Simulation summary

rock-salt rubidium fluoride | DFT (PBEsol) | unit cell volume 176.5 Å³ | number of atoms in the cell 8
wurtzite mercury(II) selenide | r2SCAN meta-GGA | cell volume V 118.3 Å³ | number of atoms in the cell 4 | volume per atom 29.59 Å³
2H beta-gallium monoselenide | PBE+D3(BJ) | volume of the conventional unit cell (8 atoms) 196.4 Å³
Rb2PtC4 (space group #164) | r2SCAN+rVV10 | cell volume 187.4 Å³ | number of formula units Z 1
In3GaN4 (space group #121) | r2SCAN meta-GGA | conventional cell volume (16 atoms) 231.8 Å³
AlB3N4 (space group #44) | PBE+D3(BJ) | unit cell volume 164.5 Å³ | number of atoms in the cell 16
Rb2CdPbTe4 (space group #121) | TPSSh | cell volume (16 atoms) 603.4 Å³ | volume per atom 37.71 Å³
Ag4SnGe (space group #1) | DFT (PBEsol) | cell volume V 108.3 Å³ | number of formula units Z 1
TiPtAuCu (space group #119) | PET-MAD-S 1.6 (machine-learned potential) | unit cell volume (8 atoms) 118.9 Å³
Cd5SSe4 (space group #8) | Stillinger-Weber (force field) | unit cell volume 541.9 Å³ | number of formula units Z 2 | volume per atom 27.09 Å³
Cd4SnS5 (space group I4/mmm) | PET-OMAD-S (machine-learned potential) | cell volume V 408.2 Å³ | number of formula units Z 2
WMoN (space group #109) | DFT (PBEsol) | unit cell volume 142.3 Å³ | number of formula units Z 4 | volume per atom 11.86 Å³
Hf2InN (space group #160) | PET-OMat-S (machine-learned potential) | unit-cell volume (hexagonal axes) 203.6 Å³ | number of atoms in the cell 12 | volume per atom 16.97 Å³
Sr2HfSnO6 (space group #87) | DFT (PBEsol) | unit cell volume 266.9 Å³ | number of formula units Z 2 | volume per atom 13.35 Å³
α-MnTe (space group P63/mmc) | PET-OMat-S (machine-learned potential) (remark: doubtful: it relaxed to a cell whose proportions differ from the given one's by over 8%) | conventional cell volume (Z = 2) 93.02 Å³ | volume per atom 23.25 Å³
CsCl-type LaIn (space group Pm-3m) | r2SCAN+SOC | conventional cell volume (Z = 1) 61.87 Å³ | volume per atom 30.93 Å³